Simulation summary

Calculations on AuBiF6 (Fm-3m) with DFT-PBEsol yield a cell volume (Z = 4) of 649.8 Å³.